formula  space group  theory  result
RbAgYF5  C2/c  r2SCAN meta-GGA  EFG tensor eigenvalue Vzz for Rb -4.50 ×10²¹ V/m²; rubidium electric field gradient (EFG) asymmetry parameter 0.17; Rb NQCC (absolute value) 14.5 MHz; highest nuclear quadrupole resonance frequency of rubidium 7.30 MHz; EFG tensor eigenvalue Vzz for Ag 7.97 ×10²¹ V/m²; silver electric field gradient (EFG) asymmetry parameter 0.24
CrAs4  C2/c  r2SCAN meta-GGA  EFG tensor eigenvalue Vzz for Cr 1.49 ×10²¹ V/m²; chromium electric field gradient (EFG) asymmetry parameter 0.25; Cr NQCC (absolute value) 5.41 MHz; highest nuclear quadrupole resonance frequency of chromium 2.73 MHz